Computed values

| Crystal | Symmetry | Theory | Remark | Result |
|---|---|---|---|---|
| GeTa₂O₆ | Cc | r²SCAN | - | highest thickness-shear piezoelectric coupling K² 3.0 %; highest transverse thin-film piezoelectric coefficient e31,f 0.57 C/m²; energy-harvesting figure of merit FOM_max 1.4 GPa |
| Ti4MoCo3 | P4/mmm | PET-OMat-S (machine-learned potential) | - | bulk modulus K 161 GPa |
| C₈H₁₆N₂O₈S₂ | P-1 | r²SCAN + spin-orbit coupling | - | spin-orbit-induced spin splitting in the valence band 0.00 meV; valence-band spin-splitting strength αv 0.00 eV Å; magnitude of the conduction-band spin splitting 0.00 meV; conduction-band spin-splitting coefficient α 0.00 eV Å |
| Dy₃FeGaSe₇ | P6₃ | r²SCAN | - | B/G 2.03; longitudinal sound velocity vL 3.69 km s⁻¹; sound velocity vT (shear mode) 2.01 km s⁻¹; mean sound velocity vm 2.25 km s⁻¹; Debye temp. 234 K; minimum lattice thermal conductivity 0.53 W/mK |
| NaCuO2 | C2/m | r²SCAN + spin-orbit coupling | The undoped crystal's own electrons and holes change the coefficient by 10 μV/K or more up to 10¹⁸ per cm³ at 600 K and up to 10¹⁹ at 900 K, and the second set's often at heavier doping and lower temperature too. Those values, of which some even have their sign reversed, hang on the gap, and on giving electrons and holes the same relaxation time. r2SCAN usually makes a gap too narrow. HSE06 gives these bands a gap of 2.52 eV | S_undoped(600 K) -413 uV/K; S_undoped(900 K) -284 uV/K |
| La3Pd2Ge4 | C2/m | r²SCAN | - | unscreened plasma energy of the conduction electrons 2.62 eV; lowest of the three principal unscreened plasma energies 1.97 eV; lowest plasmon frequency 13.00 eV; solar absorptance of an opaque sample 51 %; daylight transmission at 10 nm thickness 33 %; hyperbolic spectral bandwidth Δ(ħω) 0.00 eV |
| Mn₃Co₃Ga₂ | Pmmm | r²SCAN | - | Vzz at the Ga nucleus 0.91 ×10²¹ V/m²; η of the EFG at Ga 0.27; abs(CQ) for Ga 3.78 MHz; highest nuclear quadrupole resonance frequency of gallium 1.91 MHz |
| DyHoO₂Te | P2₁/m | r²SCAN | - | effective mass of electrons 0.65 m_0 |